Q: What does r2SCAN+rVV10 give for La2SnBr2 (space group R-3m)?
A: The calculated isolated monolayer bandgap is 0.45 eV.

Q: What does rev-vdW-DF2 give for YHBr (space group No. 166)?
A: The calculated isolated monolayer bandgap is 0.00 eV.